First-principles data

| compound | space group | case | functional | remark | result |
|---|---|---|---|---|---|
| Ca6InGaO2 | Fm-3m | at 1 GPa | DFT-HSE06 | - | lowest optical-branch frequency at the BZ center (negative for an imaginary mode) 53.11 1/cm |
| VRuCo2 | P4/mmm | - | optB88-vdW | - | lowest optical-branch frequency at the BZ center (negative for an imaginary mode) 159.4 1/cm |
| AsSeCl | P3m1 | under 1 GPa | PET-MAD-S 1.6+D3(BJ) (machine-learned potential) | - | lowest optical-branch frequency at the BZ center (negative for an imaginary mode) 104.2 1/cm |
| Pd2PtSn | P4/mmm | -4.5% (001) biaxial strain, out-of-plane dimension fixed | DFT-HSE06 | - | lowest optical-branch frequency at the BZ center (negative for an imaginary mode) 109.6 1/cm |
| Rb4KH5 | R-3m | - | BEEF-vdW | - | lowest optical-branch frequency at the BZ center (negative for an imaginary mode) 32.56 1/cm |
| InAl3P3Sb | P3m1 | - | DFT-PBEsol | - | lowest optical-branch frequency at the BZ center (negative for an imaginary mode) 45.25 1/cm |
| NaCl-type CdS | - | uniaxial strain ε = +4.5% along [001] | PBEsol+D3(BJ) | - | lowest optical-branch frequency at the BZ center (negative for an imaginary mode) 44.50 1/cm |
| Zr2TaN3 | Immm | on the lattice of Zr2VN3 | DFT-r2SCAN | - | lowest optical-branch frequency at the BZ center (negative for an imaginary mode) 61.60 1/cm |
| CsIF | I4/mmm | - | DFT-HSE06 | - | lowest optical-branch frequency at the BZ center (negative for an imaginary mode) 33.59 1/cm |
| Hf2CuNi | Amm2 | - | DFT-PBEsol | - | lowest optical-branch frequency at the BZ center (negative for an imaginary mode) 97.41 1/cm |
| Zn4STe3 | Amm2 | - | PET-OMat-S (machine-learned potential) | - | lowest optical-branch frequency at the BZ center (negative for an imaginary mode) 31.40 1/cm |
| rock-salt CdO | - | uniaxial strain ε = -2.4% along [001] | DFT-PBEsol | - | lowest optical-branch frequency at the BZ center (negative for an imaginary mode) 225.8 1/cm |
| Ba2MgS3 | P-3m1 | on the lattice of Sr2MgS3 | PET-OMat-S (machine-learned potential) | - | lowest optical-branch frequency at the BZ center (negative for an imaginary mode) 81.19 1/cm |
| LiBrF6 | R-3m | - | DFT-PBEsol | - | lowest optical-branch frequency at the BZ center (negative for an imaginary mode) -217.5 1/cm; one-third of the trace of the high-frequency dielectric tensor 2.360; polarization-averaged long-wavelength refractive index 1.536; Δn (n_e − n_o) -0.015 |
| Mn6PdPt3Ni4 | P1 | - | PET-OMat-S (machine-learned potential) | not the ground state | lowest optical-branch frequency at the BZ center (negative for an imaginary mode) 73.22 1/cm |
| LiCa2AgI6 | R3 | - | r2SCAN+D4 | - | lowest optical-branch frequency at the BZ center (negative for an imaginary mode) 36.81 1/cm; one-third of the trace of the high-frequency dielectric tensor 3.994; polarization-averaged long-wavelength refractive index 1.998; Δn (n_e − n_o) 0.006 |
| Sr6AgN | C2/m | - | DFT-PBEsol | - | lowest optical-branch frequency at the BZ center (negative for an imaginary mode) 48.88 1/cm |
| WAg3 | Pmmm | - | DFT-PBEsol | - | lowest optical-branch frequency at the BZ center (negative for an imaginary mode) 55.00 1/cm |
| YAlTe3 | P21/m | - | DFT-PBEsol | - | lowest optical-branch frequency at the BZ center (negative for an imaginary mode) 29.81 1/cm |
| LuNiCuZn | R3m | - | PET-OMat-S (machine-learned potential) | - | lowest optical-branch frequency at the BZ center (negative for an imaginary mode) 91.78 1/cm |
| CaZrP2O8 | P-3m1 | - | DFT-r2SCAN | - | lowest optical-branch frequency at the BZ center (negative for an imaginary mode) -103.4 1/cm |
| SnGe3Si6 | Imm2 | ε_biax = +3% in the (100) plane | BEEF-vdW | doubtful: differences from other cells or methods may come from unequal k-meshes, smearings or other settings | lowest optical-branch frequency at the BZ center (negative for an imaginary mode) 52.79 1/cm |
| HfTi2Ag3 | P4/mmm | constrained to the HfTi2Zn3 lattice | PET-OMat-S (machine-learned potential) | - | lowest optical-branch frequency at the BZ center (negative for an imaginary mode) 89.02 1/cm |
| NaAgLiSb | P63mc | - | PET-OMat-S (machine-learned potential) | - | lowest optical-branch frequency at the BZ center (negative for an imaginary mode) 34.07 1/cm |
| NaYSeTe | R3m | - | PET-MAD-S 1.6+D3(BJ) (machine-learned potential) | - | lowest optical-branch frequency at the BZ center (negative for an imaginary mode) 108.0 1/cm |
| WPd4Au | Pmmm | - | SevenNet-0 (machine-learned potential) | - | lowest optical-branch frequency at the BZ center (negative for an imaginary mode) 41.37 1/cm |
| Ba2PbWO6 | C2/m | - | DFT-PBEsol | - | lowest optical-branch frequency at the BZ center (negative for an imaginary mode) 64.75 1/cm; one-third of the trace of the high-frequency dielectric tensor 5.955; polarization-averaged long-wavelength refractive index 2.440 |
| TiGeTe | P4/nmm | constrained to the HfGeTe lattice | MACE-MPA-0 (machine-learned potential) | - | lowest optical-branch frequency at the BZ center (negative for an imaginary mode) 83.55 1/cm |
| V8SiGe3 | P422 | on the lattice of Mo8SiGe3 | MACE-MPA-0 (machine-learned potential) | - | lowest optical-branch frequency at the BZ center (negative for an imaginary mode) 80.35 1/cm |
| K2NiF4-type Ca2SiO4 | I4/mmm | +2% biaxial strain in the (100) plane, other dimensions held | BEEF-vdW | - | lowest optical-branch frequency at the BZ center (negative for an imaginary mode) 167.7 1/cm |
| Ba3CuN2O | P4/mmm | - | DFT-HSE06 | - | lowest optical-branch frequency at the BZ center (negative for an imaginary mode) 63.17 1/cm |
| PbSn5S6 | C2/m | - | DFT (LDA) | - | lowest optical-branch frequency at the BZ center (negative for an imaginary mode) -51.48 1/cm |